Computed values

With r2SCAN+D4, we obtain for AgNO<sub>3</sub>·H<sub>2</sub>O (C2) an electron band mass of 1.17 m_e.